First-principles data

| crystal | symmetry | system | method | surface energy of the most stable (001) termination [J/m^2] | electron work function ϕ of the (001) facet in its energetically favoured termination [eV] |
|---|---|---|---|---|---|
| hexagonal Sc$_3$InN$_2$ | P6$_3$/mmc | face: (0 0 1) | r2SCAN+rVV10 | 1.22 | 4.44 |